At the r2SCAN+rVV10 level, hemimorphite (Zn$_4$Si$_2$O$_7$(OH)$_2$·H$_2$O) shows a unit cell volume of 454.4 Å³, a number of atoms in the cell of 40 and a volume per atom of 11.36 Å³.
According to GGA-PBEsol, WVO4 [Pmn21] has a unit cell volume (Z = 2) of 125.1 Å³ and a volume per atom of 10.43 Å³.
According to GGA-PBEsol, trigonal Al$_2$In$_4$NSb$_5$ [P3m1, #156] has a unit cell volume (Z = 1) of 351.6 Å³ and a volume per atom of 29.30 Å³.
According to rVV10, Ca3In3S3ICl2 [Cm] has a unit cell volume of 710.6 Å³ and a number of atoms in the cell of 24.
At the r2SCAN+SOC level, Ti4AlC2Se [P-6m2] shows a unit cell volume of 109.5 Å³ and a number of atoms in the cell of 8.
According to optB88-vdW, triclinic Ca$_2$Br$_7$Cl [P1, #1] has a unit cell volume of 305.6 Å³ and a number of formula units Z of 1.
According to HSE, rhombohedral BeCdSSe [R3m, #160] has a unit cell volume (hexagonal axes, Z = 6) of 506.1 Å³.
At the HSE level, monoclinic TiTl$_2$Br$_6$ [C2/m, #12] shows a unit cell volume of 590.7 Å³ and a number of formula units Z of 2.
At the r²SCAN level, tetragonal RhRuZr$_4$ [P4/mmm, #123] shows a unit cell volume (Z = 1) of 114.8 Å³ and a volume per atom of 19.14 Å³.
At the GGA-PBEsol level, hexagonal TiTa$_2$N$_3$ [P$\bar{6}$, #174] shows a unit cell volume (6 atoms) of 65.41 Å³.
At the r²SCAN level, orthorhombic Pd$_2$La [Cmcm, #63] shows a unit cell volume of 254.8 Å³, a number of formula units Z of 4 and a volume per atom of 21.23 Å³.
According to r²SCAN, tetragonal Ga$_4$YSr [I$\bar{4}$m2, #119] has a unit cell volume (Z = 2) of 273.2 Å³.